| Crystal | Space group | Method | Remark | Result |
|---|---|---|---|---|
| La2Pd4Sn3Si | P-4m2 | DFT (r2SCAN) | - | cell volume V 217.3 Å³; number of formula units Z 1 |
| Ca7 Cd1 O32 Zr12 | Cm | DFT (r2SCAN) | - | unit cell volume (104 atoms) 1484 Å³ |
| anti-K2NiF4-type Ca₄P₂O | - | PET-OMat-S (machine-learned potential) | - | conventional cell volume 307.3 Å³; number of formula units Z 2 |
| Ca1 H11 La3 | R3m | DFT (r2SCAN) | - | unit-cell volume (hexagonal axes, Z = 3) 531.0 Å³ |
| Fe2 K3 Na1 O8 | P3̄m1 | r2SCAN+U | - | cell volume V 215.7 Å³; number of atoms in the cell 14 |
| nickel titanium | P4/mmm | DFT-PBEsol | - | unit cell volume (2 atoms) 26.19 Å³; volume per atom 13.09 Å³ |
| Ca1 In7 Ir2 | I4/mmm | PET-OMat-S (machine-learned potential) | - | unit cell volume (20 atoms) 470.8 Å³; volume per atom 23.54 Å³ |
| Mg3Sc2Rh | P4/mmm | hybrid DFT (HSE06) | - | volume of the conventional unit cell 126.2 Å³; number of atoms in the cell 6; volume per atom 21.03 Å³ |
| Al3 Ta2 | Cmcm | PET-OMat-S (machine-learned potential) | - | unit cell volume (Z = 4) 330.5 Å³; volume per atom 16.52 Å³ |
| NiAl | Pmmn | PET-OMAD-S (machine-learned potential) | - | unit cell volume (12 atoms) 142.7 Å³ |
| Cs2LiAsO4 | Cmc21 | DFT (r2SCAN) | - | unit-cell volume (32 atoms) 601.3 Å³ |
| K3 P1 S3 | R3m | DFT-PBEsol | - | unit cell volume (hexagonal axes) 553.6 Å³; number of formula units Z 3; volume per atom 26.36 Å³ |
| potassium iodide | Fm3̄m | vdW-DF-cx | - | conventional cell volume 351.4 Å³; number of formula units Z 4 |
| As1 Bi1 Y2 | R3̄m | r2SCAN+rVV10 | - | unit cell volume (hexagonal axes) 331.0 Å³; number of formula units Z 3; volume per atom 27.58 Å³ |
| Cr1 Fe2 P4 Ru1 | Pm | DFT-PBEsol | - | unit cell volume 93.61 Å³; number of atoms in the cell 8 |
| tetragonal lead titanium oxide | P4mm | DFT-PBE | doubtful: it relaxed to a cell whose proportions differ from the given one's by over 8% | cell volume V 70.33 Å³; number of formula units Z 1 |